Simulation summary

BiGaO3 (space group Pcca, No. 54) was studied in G0W0 from r2SCAN, with spin-orbit coupling where it matters, averaged at 300 K, over all directions, where its average hole effective mass (G0W0) equals 1.36 m0.